DFT results

crystal	space group	functional	result
tetragonal Ir2VAl	P4/mmm	r2SCAN	mean Ir Bader volume 20.6 Å³; mean V Bader volume 9.1 Å³; mean Al Bader volume 4.2 Å³
monoclinic VFe3Co2	C2/m	r2SCAN	mean V Bader volume 9.8 Å³; mean Fe Bader volume 11.6 Å³; mean Co Bader volume 12.6 Å³
RbCdHfF7	Cmcm	r2SCAN	mean Rb Bader volume 26.7 Å³; mean Cd Bader volume 13.7 Å³; mean Hf Bader volume 9.4 Å³; mean F Bader volume 15.3 Å³
orthorhombic Ti6WZn5	Cmmm	r2SCAN	mean Ti Bader volume 11.5 Å³; mean W Bader volume 24.3 Å³; mean Zn Bader volume 18.4 Å³
trigonal RbSbSeO6	P312	r2SCAN	mean Rb Bader volume 27.0 Å³; mean Sb Bader volume 9.4 Å³; mean Se Bader volume 6.4 Å³; mean O Bader volume 15.2 Å³
tetragonal FeNi4Zn5	P4/mmm	r2SCAN	mean Fe Bader volume 12.7 Å³; mean Ni Bader volume 11.9 Å³; mean Zn Bader volume 11.5 Å³
orthorhombic C4H4IN3	Cmce	r2SCAN+rVV10	mean C Bader volume 8.3 Å³; mean H Bader volume 4.8 Å³; mean N Bader volume 15.6 Å³; mean I Bader volume 43.5 Å³
monoclinic Na3MnZr2Se6	C2/m	r2SCAN	mean Na Bader volume 9.3 Å³; mean Mn Bader volume 12.6 Å³; mean Zr Bader volume 14.0 Å³; mean Se Bader volume 34.2 Å³
orthorhombic ScZr6Co2	Immm	r2SCAN	mean Sc Bader volume 14.8 Å³; mean Zr Bader volume 21.3 Å³; mean Co Bader volume 20.2 Å³
Sc2Ru5SnB2	P4/mbm	r2SCAN	mean Sc Bader volume 10.0 Å³; mean Ru Bader volume 17.2 Å³; mean Sn Bader volume 16.0 Å³; mean B Bader volume 7.9 Å³
hexagonal Y4InC2Bi	P-6m2	r2SCAN	mean Y Bader volume 16.0 Å³; mean In Bader volume 39.3 Å³; mean C Bader volume 20.8 Å³; mean Bi Bader volume 38.1 Å³
tetragonal Co3Si	I4/mcm	r2SCAN	mean Co Bader volume 10.6 Å³; mean Si Bader volume 10.6 Å³
tetragonal Nb5Pd4Au	P4/mmm	r2SCAN	mean Nb Bader volume 14.5 Å³; mean Pd Bader volume 17.8 Å³; mean Au Bader volume 19.7 Å³
monoclinic La4IrTe2S	P2/m	r2SCAN+rVV10	mean La Bader volume 23.3 Å³; mean Ir Bader volume 35.2 Å³; mean Te Bader volume 41.6 Å³; mean S Bader volume 29.7 Å³
monoclinic Cs2Mo3O(PO4)(P2O7)2	P2_1/m	r2SCAN+U	mean Cs Bader volume 37.7 Å³; mean Mo Bader volume 11.4 Å³; mean P Bader volume 2.8 Å³; mean O Bader volume 16.3 Å³
tetragonal Ba2Ca2P2Se	I4/mmm	r2SCAN+rVV10	mean Ba Bader volume 32.9 Å³; mean Ca Bader volume 14.6 Å³; mean P Bader volume 51.4 Å³; mean Se Bader volume 31.2 Å³
monoclinic Ti3AtCl7	Cm	r2SCAN+U+rVV10	mean Ti Bader volume 10.5 Å³; mean At Bader volume 42.7 Å³; mean Cl Bader volume 30.3 Å³
monoclinic C8H10FN3O5	P2_1	r2SCAN+rVV10	mean C Bader volume 6.2 Å³; mean H Bader volume 4.8 Å³; mean O Bader volume 16.1 Å³; mean N Bader volume 12.4 Å³; mean F Bader volume 16.0 Å³
monoclinic Sr3MgI6Br2	C2/m	r2SCAN+rVV10	mean Sr Bader volume 20.3 Å³; mean Mg Bader volume 6.7 Å³; mean I Bader volume 54.0 Å³; mean Br Bader volume 45.8 Å³
Ta2Nb3C4	C2/m	r2SCAN	mean Ta Bader volume 14.5 Å³; mean Nb Bader volume 11.9 Å³; mean C Bader volume 11.4 Å³
triclinic Bi2Mo2O7(TeO3)2	P-1	r2SCAN	mean Bi Bader volume 17.2 Å³; mean Mo Bader volume 9.1 Å³; mean Te Bader volume 17.4 Å³; mean O Bader volume 13.9 Å³
monoclinic La3Ti3O8Se2	P2_1/m	r2SCAN+U	mean La Bader volume 19.1 Å³; mean Ti Bader volume 7.7 Å³; mean O Bader volume 13.8 Å³; mean Se Bader volume 32.6 Å³
Ba6Ge2NH	P21/c	r2SCAN+rVV10	mean Ba Bader volume 30.9 Å³; mean Ge Bader volume 51.4 Å³; mean N Bader volume 18.5 Å³; mean H Bader volume 13.8 Å³
tetragonal Y2Rh4SnGe3	P-4m2	r2SCAN	mean Y Bader volume 15.6 Å³; mean Rh Bader volume 20.6 Å³; mean Sn Bader volume 18.7 Å³; mean Ge Bader volume 16.7 Å³